Calculated properties

1. In7N3Sb4 (space group R3): DFT-r2SCAN conventional cell volume (hexagonal axes) 1036 Å³, number of atoms in the cell 42, volume per atom 24.66 Å³
2. TiSnO4 (space group P-421m): r2SCAN+rVV10 unit-cell volume (12 atoms) 134.2 Å³, volume per atom 11.18 Å³
3. Ba2CdRuO6 (space group C2/m): DFT-r2SCAN unit cell volume 286.4 Å³, number of atoms in the cell 20
4. PTaC2 (space group P3m1): PBE+D3(BJ) cell volume 156.4 Å³, number of formula units Z 3
5. Ca3Ni2O7 (space group Cmc2_1, orthorhombic): DFT-r2SCAN volume of the conventional unit cell 518.9 Å³, number of atoms in the cell 48, volume per atom 10.81 Å³
6. PbZnCl6 (space group C2, monoclinic): r2SCAN+rVV10 unit cell volume 406.6 Å³, number of atoms in the cell 16
7. ordered SrSi1.5Ge0.5 (space group Pmm2, orthorhombic): PET-OMat-S (machine-learned potential) cell volume V (6 atoms) 144.9 Å³
8. Ti3Cu16O (space group P-3, trigonal): DFT-r2SCAN volume of the conventional unit cell 476.0 Å³, number of atoms in the cell 40, volume per atom 11.90 Å³
9. BaAl2Se4 (space group I4/m): r2SCAN+rVV10 cell volume (Z = 2) 389.2 Å³
10. SnGe2TeSe2 (space group Cmc2_1, orthorhombic): r2SCAN+rVV10 volume of the unit cell (Z = 4) 661.2 Å³
11. Fe3Ni4Hg (space group Pmmm): DFT-PBE conventional cell volume (8 atoms) 99.83 Å³, volume per atom 12.48 Å³
12. Eu2Fe15Al2C3 (space group R-3m): PBE+U volume of the conventional unit cell (hexagonal axes) 831.6 Å³, number of formula units Z 3
13. C18H32O22Y2 (space group P-1, triclinic): r2SCAN+rVV10 unit-cell volume 706.0 Å³, number of atoms in the cell 74, volume per atom 9.540 Å³
14. LiPd7 (space group Fm-3m, cubic): DFT-r2SCAN volume of the conventional unit cell (Z = 4) 466.6 Å³
15. ordered NbAs0.25P0.75 (space group C2, monoclinic): DFT (LDA) volume of the conventional unit cell (16 atoms) 251.8 Å³
16. DyNiAl (space group P-62m, hexagonal): DFT-r2SCAN unit cell volume 160.3 Å³, number of atoms in the cell 9
17. ordered AlAs0.75Sb0.25 (space group R3m, rhombohedral): DFT-r2SCAN unit-cell volume (hexagonal axes) 586.9 Å³, number of atoms in the cell 24
18. Cu2InGaO4 (space group P-6m2): r2SCAN+D3(BJ) unit-cell volume 194.2 Å³, number of atoms in the cell 16, volume per atom 12.14 Å³
19. InBr (space group Cmcm, orthorhombic): DFT-r2SCAN cell volume 260.4 Å³, number of atoms in the cell 8, volume per atom 32.55 Å³
20. AlB3N4 (space group Cm): r2SCAN+rVV10 cell volume 135.2 Å³, number of atoms in the cell 16
21. Ca2PdPt4Ga3 (space group P-4m2, tetragonal): DFT-r2SCAN unit cell volume (10 atoms) 185.4 Å³
22. brookite TiO2 (space group Pbca): DFT-PBEsol volume of the unit cell (Z = 8) 255.7 Å³
23. Ti6P2O (space group C2/m): WC cell volume 244.4 Å³, number of formula units Z 2
24. CrMnRhZn (space group F-43m, cubic): DFT-r2SCAN unit-cell volume 221.8 Å³, number of formula units Z 4